Cs3CuSi4 (space group P-4m2, tetragonal) was studied in DFT-HSE06, where its unit cell volume (Z = 1) equals 283.7 Å³. Within DFT-HSE06, K3AuSn4 (space group Pmmn) is found to have a unit cell volume of 593.9 Å³, a number of atoms in the cell of 16 and a volume per atom of 37.12 Å³. Within DFT-PBEsol, niobium dioxide (space group C2/m, monoclinic) is found to have a unit cell volume of 324.2 Å³ and a number of atoms in the cell of 24. Within DFT-PBEsol, Cr2CoAl3 (space group P4/mmm) (remark: not the ground state) is found to have a unit cell volume of 76.35 Å³ and a number of formula units Z of 1. In2BSbAs2 (space group Imm2) was studied in DFT-r2SCAN, where its unit cell volume (Z = 2) equals 299.5 Å³ and its volume per atom equals 24.96 Å³. LaYCu2O4 (space group P-3m1, trigonal) was studied in DFT-PBEsol, where its unit cell volume (8 atoms) equals 131.2 Å³. arsenolamprite (arsenic) was studied in PBE+D3(BJ), where its unit cell volume equals 173.6 Å³ and its number of atoms in the cell equals 8. Within r²SCAN+rVV10, CsK2CeCl8 (space group P2/m, monoclinic) is found to have a unit cell volume (Z = 1) of 353.2 Å³ and a volume per atom of 29.43 Å³. Th2N2Se (space group I4/mmm, tetragonal) was studied in DFT (LDA), where its unit cell volume equals 194.9 Å³ and its number of atoms in the cell equals 10. Within DFT-r2SCAN, Cd5HgTe6 (space group C2/m, monoclinic) is found to have a unit cell volume of 708.7 Å³ and a number of atoms in the cell of 24. Within DFT-r2SCAN, NdAs2O4Cl (space group P4/mmm, tetragonal) is found to have a unit cell volume (Z = 1) of 116.2 Å³. Within r²SCAN+rVV10, LiAs2F7 (space group Cm, monoclinic) is found to have a unit cell volume of 282.0 Å³ and a number of formula units Z of 2.